First-principles data

## MnFeSnSe3 (R3m)
r2SCAN+rVV10 results
remark: the magnetic order is undecided
net spin moment: 0.00 μB/atom

## scheelite-type calcium molybdenum oxide, Mn_Mo center
HSE06 results
remark: further charges may be stable
ZPL of the conduction-band-to-defect transition (initial charge state 0): 2.89 eV
relaxation energy for electron capture in charge state 0: 1.05 eV
average phonon energy ⟨ħω⟩ for electron trapping at a defect of charge 0: 87 meV
lower bound to the Huang-Rhys S factor for electron capture at a centre in charge state 0: 12.1
classical barrier for nonradiative electron capture in the 0 charge state: 0.80 eV
vertical emission energy for radiative electron capture by the 0 state: 1.84 eV

## Cs2PbTa2O7 (Imm2)
r²SCAN results
density-of-states mass of conduction electrons: 1.8 m_e
effective density of states at the conduction band edge at 300 K: 6e+19 per cm³
energy offset of the second conduction band from the first: 0.04 eV
valence-band hole effective mass: 1.9 m_e
hole density-of-states effective mass: 3.3 m_e
valence band effective density of states Nv at 300 K: 1.5e+20 per cm³

## NaTb(SO4)2·H2O (P3121)
r2SCAN shifted to the HSE06 gap results
long-wavelength index of refraction: 1.61
high-frequency dielectric constant: 2.59
RI at 589 nm: 1.62
static electronic birefringence: 0.037
birefringence Δn at 589 nm: 0.039
reciprocal dispersive power: 78

## tetragonal lithium metaborate, electrons in the conduction band
HSE06 with spin–orbit coupling results
Seebeck coefficient α for a doping density of 1e+18/cm³ at 900 K: -553 uV/K
Seebeck coefficient α for a doping density of 1e+19/cm³ at 900 K: -356 uV/K
Seebeck coefficient α for a doping density of 1e+20/cm³ at 900 K: -171 uV/K

## Sn2As2Se5 (P-3m1, no. 164)
r2SCAN+rVV10 results
rate of change of the band gap with pressure: -19.0 meV/GPa
theoretical V(dE_g/dV): 0.76 eV
theoretical dE_g^dir/d ln V: 0.85 eV
incompressibility K: 40.2 GPa

## Ga5N2AsSb2 (R3m, no. 160)
PBEsol results
lowest ω_opt(Γ) (< 0 if imaginary): 29.50 cm^-1

## CaAu2O4 (I41/a, no. 88), electrons in the conduction band
HSE06 with spin–orbit coupling results
Seebeck coefficient α for a doping density of 1e+18/cm³ at 300 K: -614 uV/K
Seebeck coefficient α for a doping density of 1e+19/cm³ at 300 K: -416 uV/K
Seebeck coefficient α for a doping density of 1e+20/cm³ at 300 K: -223 uV/K
Seebeck coefficient α for a doping density of 1e+21/cm³ at 300 K: -69 uV/K